Calculated properties

Crystal	Space group	System	Method	Remark	Result
LuYO4	-	(010) thin film, ~7 Å thick, indexed on the ordered crystal's axes, outermost Lu replaced by Sc	PBEsol	-	EA 1.61 eV
Ba2BiIrO6	P-1	(110) face, outermost layer O, subsurface 2 Ba, from the bulk band edges	HSE06	-	surface EA 1.64 eV
Ag2In2Se3S	C2	(001) face, outermost layer Se, subsurface In, from the bulk band edges	HSE06	-	surface EA 4.99 eV
Ba2RuF8	C2/m	(010) surface, ending in 2 F over Ba2RuF4, from the bulk band edges	r²SCAN	-	surface EA 5.01 eV
Mn2Si(P2O7)2	C2/c	(100) surface, ending in Mn over O, from the bulk band edges	HSE06	-	surface EA 1.18 eV
rhombohedral CsGeBr3	-	(11-20) face, outermost layer Br, subsurface CsGeBr, from the bulk band edges	HSE06	-	surface EA 3.60 eV
Ca2Hf7O16	R-3	(01-12) face, outermost layer O, subsurface O, O, Hf and Ca, from the bulk band edges	r²SCAN	-	surface EA 2.27 eV
C4H8CuN4O8	C2/c	(110) face, outermost layer 2 H, subsurface O, from the bulk band edges	r2SCAN+rVV10	-	surface EA 4.39 eV
Sr3Pt2O6	C2/c	(111) face, outermost layer Sr, subsurface Sr and 2 O, from the bulk band edges	HSE06	-	surface EA 0.12 eV
natalyite (NaVSi2O6)	-	(11-1) face, outermost layer NaO, subsurface Si, from the bulk band edges	r2SCAN+U	-	surface EA 3.85 eV
BaFe4InO7	P2_1	(001) face, outermost layer Fe, subsurface O, from the bulk band edges	HSE06	-	surface EA 3.57 eV
MnSn2O2Cl2	C2/m	freestanding sheet, 1-layer slab	rVV10	not the ground state	surface EA 3.77 eV
Sb4Se3S3	Pmc21	(010) surface, ending in S over Sb, S, Se and Sb, from the bulk band edges	r2SCAN+rVV10	-	surface EA 4.98 eV
HgP2	Pna2_1	(010) face, outermost layer P, subsurface Hg, from the bulk band edges	r²SCAN	-	surface EA 3.71 eV
Ba2Si3O8	P2_1	(001) face, outermost layer O, subsurface Ba, from the bulk band edges	r²SCAN	-	surface EA 0.37 eV
Bi5Nb2O12	C2/m	(10-1) face, outermost layer O, subsurface O and Bi, from the bulk band edges	r²SCAN	-	surface EA 2.62 eV